First-principles data

Ga3MgNi4 [R-3m] by r2SCAN meta-GGA => magnetic moment per atom 0.0 μ_B/atom
Al2F12Sn3 [R3c] by r2SCAN meta-GGA => formation energy from the elements -3.0 eV/atom
YScAu2Sn2 [Pm] by r2SCAN meta-GGA => average volume per atom 24 Å3/atom
S2Se3TeTi3 [P3m1], strained +1.8% in shear between [11-20] and [1-100] by rVV10 => DOS within ~0.2 eV of EF 0.388 states/eV per atom, elastic strain energy 0.899 meV/atom, shearing stress (τ) 0.704 GPa
AgCrF6Ni [P-31c] by r2SCAN+U => C11 114 GPa, C12 65.0 GPa, C13 44.4 GPa, C33 54.5 GPa, C44 16.1 GPa, C15 5.2 GPa
Au2PRbSe4 [I222] by rev-vdW-DF2 => effective mass of electrons 0.35 m_0
InZr [P4/mmm] by r2SCAN meta-GGA => formation energy from the elements -0.4 eV/atom
BeInLa3S7 [P63] by r2SCAN meta-GGA => F_vib(50 K) 37 meV/atom, F_vib(100 K) 33 meV/atom, F_vib(200 K) 16 meV/atom, F_vib(298 K) -12 meV/atom, F_vib(600 K) -138 meV/atom, F_vib(1000 K) -364 meV/atom
Tb2Ni2Al [Immm] by r2SCAN meta-GGA => average Bader volume of Tb 17.9 Å^3, average Bader volume of Ni 20.5 Å^3, average Bader volume of Al 16.1 Å^3
Ir3La8PdTe4 [R-3m] by r2SCAN+rVV10 => free-carrier plasma energy without interband screening 3.42 eV, minimum Drude plasma frequency over polarization directions 3.33 eV, lowest plasmon energy ħω_pl 12.30 eV, solar energy absorption of an opaque layer 61 %, luminous transmittance T_lum for a 10 nm thin film 42 %, hyperbolic bandwidth 0.00 eV
Mn9O13Zn2 [P-1] by r2SCAN+U shifted to the HSE06 gap => n(589 nm) at 50° from c 1.64, refractive index for 589 nm light polarised at an angle of 35° to the a-axis 2.13, n(589 nm) at 46° from c 2.29
O5PTa [Pnma] by r2SCAN shifted to the HSE06 gap => energy at which direct absorption first reaches 1 per micrometre 4.65 eV, calculated absorption threshold measured from the band-gap energy 0.04 eV, energy at which direct absorption first reaches 10 per micrometre 5.47 eV, direct absorption coefficient at 589 nm 0.00 per μm, ideal solar conversion efficiency of a 0.5 micron thick PV cell without phonon-assisted absorption 0.0 %
amorphous In0.74Si0.26O1.63 by r2SCAN+rVV10 (remark: a learned potential made the glass) => density ρ 5.83 g cm⁻³
Ag2Cr2AsS6 [C2/m] by r2SCAN meta-GGA => principal component of the electric field gradient at the arsenic site -2.87 ×10²¹ V/m², asymmetry parameter of the electric field gradient at As 0.18, modulus of the arsenic nuclear quadrupole coupling e²Qq/h 21.6 MHz, highest zero-field quadrupole resonance frequency of the As nuclei 10.9 MHz
N10Sc5Zr4 [C2/m] by r2SCAN meta-GGA => N_3d(EF) of Sc in states/(eV·Sc atom) 0.16, N_4d(EF) of Zr in states/(eV·Zr atom) 0.25, N_2p(EF) of N in states/(eV·N atom) 0.043
Cs2PtF6 [P-3m1] by r2SCAN meta-GGA => m*_DOS (electrons) 11 m_0, conduction band effective density of states Nc at room temperature 8.9e+20 cm^-3, energy difference between the first and second conduction bands 0.00 eV, hole mass 19 m_0, density of states effective mass of holes 27 m_0, effective density of states in the valence band at room temperature 3.5e+21 cm^-3
B2KO6Sb [Cc], gap: HSE06, wavelength: 589, thickness: 500 by r2SCAN meta-GGA => calculated Kane energy at the minimum direct band gap 0.00 eV
CaSbSc [P4/nmm] by PET-OMat-S (machine-learned potential) => bulk modulus B 45 GPa
MgSe2 [C2/c] by r2SCAN-L (remark: doubtful) => average volume per atom 25 Å3/atom
Bi5CsTi3 [P6/mmm] by r2SCAN+rVV10 => ρ × λ (worst axis) 463 ×10⁻¹⁶ Ω m²
NiO2Rh [R-3m] by r2SCAN+U => average volume per atom 11 Å3/atom
α-P2Zn3 [P42/nmc] by PBE0 => a 8.087 Å, unit cell dimension c 11.397 Å; vs experimental value: a = 8.1, c = 11.45 Å (tetragonal)
C3Mo2ScY [Cm] by r2SCAN meta-GGA => N_4d(EF) of Y in states/(eV·Y atom) 0.30, N_3d(EF) of Sc in states/(eV·Sc atom) 0.35, N_4d(EF) of Mo in states/(eV·Mo atom) 0.56, N_2p(EF) of C in states/(eV·C atom) 0.12
La5Sn3Y [P63/mcm] by r2SCAN meta-GGA => ρ × λ (worst axis) 54.6 ×10⁻¹⁶ Ω m², spin polarization of the current 9 %